Calculated properties

Formula & Space group & Case & Theory & Result \\
\hline
Co$_{7}$Pt$_{24}$Si & Pm$\bar{3}$m & - & r2SCAN & E$_{f}$ -0.15 eV atom⁻¹ \\
clinoenstatite (MgSiO3) & P21/c & P on Si's site, site 4e at 0.05 0.16 0.82 & DD-RSH-CAM & (+1/-1) charge transition level above the VBM 6.89 eV; (+1/-1) charge transition level below the CBM 2.42 eV \\